CaCuGeO4·H2O (P21/c), at 600 K / r2SCAN / Λ_median of heat-carrying phonons 15 nm / median speed of heat-carrying phonons 3.0 km s⁻¹ / median phonon scattering time for heat-carrying modes 4.8 ps
W-Ru compound WRu3 (#187), T = 300 K / r2SCAN / Λ_median of heat-carrying phonons 27 nm / median speed of heat-carrying phonons 2.1 km s⁻¹ / median phonon scattering time for heat-carrying modes 12 ps
LiAlAs2O7 (#5), T = 600 K / r2SCAN / Λ_median of heat-carrying phonons 5.4 nm / median speed of heat-carrying phonons 3.3 km s⁻¹ / median phonon scattering time for heat-carrying modes 1.6 ps
NaMnSi2O6 (C2/c), at 300 K / r2SCAN+U / Λ_median of heat-carrying phonons 37 nm / median speed of heat-carrying phonons 4.0 km s⁻¹ / median phonon scattering time for heat-carrying modes 8.3 ps
Rb2PtS2 (rubidium platinum sulfide) (#71), T = 300 K / r2SCAN+rVV10 / Λ_median of heat-carrying phonons 22 nm / median speed of heat-carrying phonons 2.2 km s⁻¹ / median phonon scattering time for heat-carrying modes 11 ps
CaCrB3O7 (Cmme), at 600 K / r2SCAN+U / Λ_median of heat-carrying phonons 4.9 nm / median speed of heat-carrying phonons 4.4 km s⁻¹ / median phonon scattering time for heat-carrying modes 1.5 ps
MgSb2F12 (#5), T = 300 K / r2SCAN+rVV10 / Λ_median of heat-carrying phonons 10 nm / median speed of heat-carrying phonons 2.0 km s⁻¹ / median phonon scattering time for heat-carrying modes 5.0 ps
AuOF (#148), T = 300 K / r2SCAN / Λ_median of heat-carrying phonons 68 nm / median speed of heat-carrying phonons 2.0 km s⁻¹ / median phonon scattering time for heat-carrying modes 26 ps
Cr2SeS3 (#156), T = 600 K / r2SCAN+rVV10 / Λ_median of heat-carrying phonons 42 nm / median speed of heat-carrying phonons 3.3 km s⁻¹ / median phonon scattering time for heat-carrying modes 9.2 ps
Er(SeO3)F (#14), T = 600 K / r2SCAN / Λ_median of heat-carrying phonons 10 nm / median speed of heat-carrying phonons 2.3 km s⁻¹ / median phonon scattering time for heat-carrying modes 3.6 ps
BaMg2Sb2 (barium magnesium antimonide) (#139), T = 300 K / r2SCAN+rVV10 / Λ_median of heat-carrying phonons 7.1 nm / median speed of heat-carrying phonons 1.9 km s⁻¹ / median phonon scattering time for heat-carrying modes 5.0 ps
BaB2C2 (#140), T = 300 K / r2SCAN / Λ_median of heat-carrying phonons 45 nm / median speed of heat-carrying phonons 5.7 km s⁻¹ / median phonon scattering time for heat-carrying modes 6.1 ps
Na3InCl6 (sodium indium chloride) (#163), T = 300 K / r2SCAN+rVV10 / Λ_median of heat-carrying phonons 15 nm / median speed of heat-carrying phonons 1.6 km s⁻¹ / median phonon scattering time for heat-carrying modes 8.1 ps
CaMnF6 (R-3), at 300 K / r2SCAN+U / Λ_median of heat-carrying phonons 8.4 nm / median speed of heat-carrying phonons 2.4 km s⁻¹ / median phonon scattering time for heat-carrying modes 3.0 ps
chalcopyrite CuAlS2 (I-42d), at 300 K / r2SCAN / Λ_median of heat-carrying phonons 310 nm / median speed of heat-carrying phonons 3.2 km s⁻¹ / median phonon scattering time for heat-carrying modes 82 ps
ZnTaNbO6 (P21212), at 600 K / r2SCAN / Λ_median of heat-carrying phonons 10 nm / median speed of heat-carrying phonons 2.7 km s⁻¹ / median phonon scattering time for heat-carrying modes 3.3 ps
GeSi64 (#215), T = 300 K / r2SCAN / Λ_median of heat-carrying phonons 27 nm / median speed of heat-carrying phonons 3.1 km s⁻¹ / median phonon scattering time for heat-carrying modes 9.7 ps
half-Heusler HfCoBi, T = 300 K / r2SCAN / Λ_median of heat-carrying phonons 53 nm / median speed of heat-carrying phonons 2.3 km s⁻¹ / median phonon scattering time for heat-carrying modes 20 ps
Na3CaMg3AlF14 (#166), T = 300 K / r2SCAN / Λ_median of heat-carrying phonons 6.4 nm / median speed of heat-carrying phonons 3.3 km s⁻¹ / median phonon scattering time for heat-carrying modes 1.7 ps
Mg5VO6 (magnesium vanadium oxide) (#12), T = 600 K / r2SCAN+U / Λ_median of heat-carrying phonons 24 nm / median speed of heat-carrying phonons 5.4 km s⁻¹ / median phonon scattering time for heat-carrying modes 4.1 ps
hcp Ag (#194), T = 300 K / r2SCAN / Λ_median of heat-carrying phonons 4.9 nm / median speed of heat-carrying phonons 1.7 km s⁻¹ / median phonon scattering time for heat-carrying modes 2.4 ps
Ba2YCu5S6 (barium yttrium copper sulfide) (#12), T = 300 K / r2SCAN / Λ_median of heat-carrying phonons 24 nm / median speed of heat-carrying phonons 2.3 km s⁻¹ / median phonon scattering time for heat-carrying modes 9.7 ps
half-Heusler LuPtSb (#216), T = 300 K / r2SCAN / Λ_median of heat-carrying phonons 36 nm / median speed of heat-carrying phonons 1.8 km s⁻¹ / median phonon scattering time for heat-carrying modes 18 ps
BaGdAgS3 (barium gadolinium silver sulfide) (#63), T = 300 K / r2SCAN+rVV10 / Λ_median of heat-carrying phonons 20 nm / median speed of heat-carrying phonons 1.9 km s⁻¹ / median phonon scattering time for heat-carrying modes 11 ps